{"compound": "ZnBeS2", "space_group": "P-4m2, No. 115", "method": "DFT (LDA)", "volume of the conventional unit cell (4 atoms) [Å³]": 64.42}
{"compound": "monoclinic cobalt monogermanide", "method": "DFT-r2SCAN", "unit-cell volume [Å³]": 207.4, "number of formula units Z": 8}
{"compound": "Cu2EuSrAs2", "space_group": "P-3m1, No. 164", "method": "PET-OMat-S (machine-learned potential)", "volume of the conventional unit cell [Å³]": 132.0, "number of atoms in the cell": 6, "volume per atom [Å³]": 22.00}
{"compound": "Al3Cu2Ru", "space_group": "P-3m1, No. 164", "method": "DFT-r2SCAN", "unit cell volume [Å³]": 78.16, "number of formula units Z": 1}